compound & space group & system & method & remark & result & expt. \\
\hline
Ca2LaAgAsBr5 & No. 164 & - & r2SCAN+rVV10 & - & calculated energy gap 1.69 eV & - \\
CoPt7Ge4 & Pm & - & PET-OMat-S (machine-learned potential) & doubtful: the cell and its end members may not have kept one structure & mixing enthalpy with respect to Pnma Co2Ge and Pnma Pt2Ge 42.35 meV/atom & - \\
Cu3Sn2Ge3P6 & I-43m & temperature: 600, bands: hse06, carriers: electrons, doping: 19 & perturbation theory (r2SCAN) & - & electronic dielectric constant supplied to AMSET 24.3 & - \\
HfTe & I41md & +4.5% shear strain between [110] and [001] & DFT (PBEsol) & without LO-TO splitting & top zone-centre optical mode 192 cm⁻¹ & - \\
Ag4Al3 & No. 71 & - & DFT (r2SCAN) & - & calculated energy gap 0.00 eV & - \\
SnSb2Te4 & No. 166 & - & rev-vdW-DF2 & - & net magnetization 0.00 Bohr magnetons per atom & - \\
WPt5 & P-62m & at 3 GPa & DFT (PBEsol) & - & lowest zone-centre optic mode frequency (negative when imaginary) 82.23 cm⁻¹ & - \\
triclinic CuWO4 & - & - & vdW-DF-cx & - & heat of formation -1.66 eV per atom & formation enthalpy -1105 kJ/mol, or -1.9088 eV/atom (298 K) \\
SrSF & No. 64 & n-type carriers & HSE06+SOC & - & S (300 K, doping 1e+18 cm⁻³) -748 uV/K; S (300 K, doping 1e+19 cm⁻³) -550 uV/K; S (300 K, doping 1e+20 cm⁻³) -351 uV/K; S (300 K, doping 1e+21 cm⁻³) -147 uV/K & - \\
Mo2IrRh & No. 123 & +0.8% biaxial strain in the (001) plane & r2SCAN-L & - & average volume per atom 15.0 A^3/atom & - \\
YZr3N4 & No. 221 & - & DFT (r2SCAN) & - & crystal density 6.90 g/cm³; formation energy ΔEcp relative to the most competing phases 51 meV/atom; cohesive energy 6.96 eV per atom; density of states at the Fermi level 0.28 per eV per atom & - \\
B4NAs2Bi & I-4 & - & hybrid DFT (HSE06) & - & lowest zone-centre optic mode frequency (negative when imaginary) 165.7 cm⁻¹ & - \\
tetragonal PdS & - & nickel at the palladium position (site 3 of 3), 1 in 16 & DFT (r2SCAN) & - & calculated occupied-unoccupied gap 0.103 eV & - \\
Mg6SeS5 & No. 12 & selenium antisite on the sulfur site, site 4g at 0 0.33 0, in the growth that favours it most & r2SCAN with HSE06 band edges & - & defect formation energy of the +2 charge state for EF at the valence band edge 0.43 eV; defect formation energy of the +1 charge state for EF at the valence band edge -0.20 eV; defect formation energy of the 0 charge state for EF at the valence band edge 0.03 eV & - \\
MgSc2HfO6 & No. 146 & - & HSE06+BSE & - & lowest direct exciton binding energy 0.991 eV; energy of the first bright exciton 5.437 eV; refractive index at λ = 589 nm from the Bethe–Salpeter equation 2.104 & - \\
C10H24CuN4O14 & No. 2 & - & hybrid DFT (HSE06) & - & max abs(m) in Cu atomic spheres 0.78 μB & - \\
Er2CuGe6 (115) surface & No. 38 & - & DFT (r2SCAN) & - & surface formation energy 1.02 J m-2 & - \\
Na5Ho4Si4O16F & I-4 & at 300 K & DFT (r2SCAN) & - & ω at 50% κph accumulation 51 cm⁻¹; ω at 90% κph accumulation 201 cm⁻¹ & - \\
Ca4AuBiO & No. 107 & - & r2SCAN+rVV10 & - & average partial charge on calcium by Bader partitioning 1.39 e; average partial charge on gold by Bader partitioning -2.00 e; average partial charge on bismuth by Bader partitioning -2.04 e; average partial charge on oxygen by Bader partitioning -1.54 e & - \\
NdMnSi & No. 129 & - & DFT (r2SCAN) & - & bulk modulus B0 75 GPa & - \\
CaCrO4 & No. 141 & - & DFT (r2SCAN) & - & Cr 3d PDOS per atom integrated over occupied states 3.9; VBM-referenced center of mass of the occupied Cr 3d partial DOS -3.64 eV; O 2p PDOS per atom integrated over occupied states 4.8; VBM-referenced center of mass of the occupied O 2p partial DOS -2.01 eV & - \\
Mg5PdGa4 & No. 123 & - & DFT (r2SCAN) & - & real part ε1 of the complex permittivity for 633 nm light -25; ε2 at 633 nm 6.8 & - \\
La3ZnO & No. 63 & - & r2SCAN+rVV10 & - & average volume per atom 24.7 A^3/atom & - \\
EuCrO4(OH) & No. 14 & - & DFT (r2SCAN) & - & valence-band hole effective mass at an angle of 11° to c 23 m₀; hole effective mass along b 37 m₀; valence-band hole effective mass at an angle of 11° to the reciprocal axis a* 41 m₀ & - \\